Calculated properties

* a-As-Te-Ge (31 at.% Te and 30 at.% Ge, balance As): r²SCAN+rVV10 (remark: a learned potential made the glass; its conductivities tend to be high) amorphous limit of thermal conductivity (Cahill–Pohl) at 300 K 0.32 W/m-K, κ_min (Cahill-Pohl, high-T limit) 0.33 W/m-K, speed of sound (longitudinal) 2.65 km/s, vT 1.48 km/s
* amorphous Si73Ba21Y6 oxynitride with 60% N: r²SCAN+rVV10 (remark: a learned potential made the glass) amorphous limit of thermal conductivity (Cahill–Pohl) at 300 K 1.1 W/m-K, κ_min (Cahill-Pohl, high-T limit) 1.2 W/m-K, speed of sound (longitudinal) 6.15 km/s, vT 3.39 km/s
* a-ITZO (Zn:In:Sn = 45:34:21): r²SCAN+rVV10 (remark: a learned potential made the glass) amorphous limit of thermal conductivity (Cahill–Pohl) at 300 K 0.91 W/m-K, κ_min (Cahill-Pohl, high-T limit) 1.0 W/m-K, speed of sound (longitudinal) 5.05 km/s, vT 2.44 km/s
* amorphous Hf73Lu16Al11 oxide: r²SCAN+rVV10 (remark: a learned potential made the glass) amorphous limit of thermal conductivity (Cahill–Pohl) at 300 K 0.91 W/m-K, κ_min (Cahill-Pohl, high-T limit) 1.0 W/m-K, speed of sound (longitudinal) 4.70 km/s, vT 2.50 km/s
* a-IGZO (Zn:Ga:In = 41:32:27): r²SCAN+rVV10 (remark: a learned potential made the glass) amorphous limit of thermal conductivity (Cahill–Pohl) at 300 K 0.94 W/m-K, κ_min (Cahill-Pohl, high-T limit) 1.1 W/m-K, speed of sound (longitudinal) 5.05 km/s, vT 2.58 km/s
* a-SiAlCaON (26.4 at.% Si, 7 at.% Al, 5.4 at.% Ca, 45.9 at.% O and 15.3 at.% N): r²SCAN+rVV10 (remark: a learned potential made the glass) amorphous limit of thermal conductivity (Cahill–Pohl) at 300 K 1.3 W/m-K, κ_min (Cahill-Pohl, high-T limit) 1.6 W/m-K, speed of sound (longitudinal) 7.35 km/s, vT 4.15 km/s
* amorphous Ge25Ga22Te53: r²SCAN+rVV10 (remark: a learned potential made the glass; its conductivities tend to be high) amorphous limit of thermal conductivity (Cahill–Pohl) at 300 K 0.31 W/m-K, κ_min (Cahill-Pohl, high-T limit) 0.32 W/m-K, speed of sound (longitudinal) 2.70 km/s, vT 1.51 km/s
* amorphous C32Si29N26H13 at 2.337 g/cm³: r²SCAN+rVV10 (remark: a learned potential made the glass) amorphous limit of thermal conductivity (Cahill–Pohl) at 300 K 1.5 W/m-K, κ_min (Cahill-Pohl, high-T limit) 2.2 W/m-K, speed of sound (longitudinal) 9.07 km/s, vT 5.36 km/s
* amorphous hafnium lutetium oxide (Hf0.73Lu0.27O1.865): r²SCAN+rVV10 (remark: a learned potential made the glass) amorphous limit of thermal conductivity (Cahill–Pohl) at 300 K 0.86 W/m-K, κ_min (Cahill-Pohl, high-T limit) 0.94 W/m-K, speed of sound (longitudinal) 4.50 km/s, vT 2.39 km/s
* amorphous hafnium aluminum zirconium barium oxide (Hf0.6Al0.16Zr0.16Ba0.08O1.84): r²SCAN+rVV10 (remark: a learned potential made the glass) amorphous limit of thermal conductivity (Cahill–Pohl) at 300 K 0.91 W/m-K, κ_min (Cahill-Pohl, high-T limit) 1.0 W/m-K, speed of sound (longitudinal) 4.92 km/s, vT 2.56 km/s
* a-Si:H (42 at.% H, 2.048 g/cc): r²SCAN+rVV10 (remark: a learned potential made the glass) amorphous limit of thermal conductivity (Cahill–Pohl) at 300 K 1.1 W/m-K, κ_min (Cahill-Pohl, high-T limit) 1.4 W/m-K, speed of sound (longitudinal) 6.68 km/s, vT 3.67 km/s
* a-Te-Se-Ge (34 at.% Se and 30 at.% Ge, balance Te): r²SCAN+rVV10 (remark: a learned potential made the glass; its conductivities tend to be high) amorphous limit of thermal conductivity (Cahill–Pohl) at 300 K 0.25 W/m-K, κ_min (Cahill-Pohl, high-T limit) 0.26 W/m-K, speed of sound (longitudinal) 2.22 km/s, vT 1.23 km/s